First-principles data

Q: What does r2SCAN give for monoclinic TaNO (C2/m) ((001) plane strained biaxially by -2.4%)?
A: The first-shell Ta bond distance (max.) is 2.273 Å and the lattice strain Δd/d_0 of the (001) planes is 1.582 %.